Compound & Symmetry & Theory & n-type pinning energy below the conduction band minimum [eV] \\
\hline
BaB2Se4 & Cc & r2SCAN+rVV10 with HSE06 band edges & 1.11 \\
ZrS2 & P63mc & r2SCAN+rVV10 with HSE06 band edges & -0.84 \\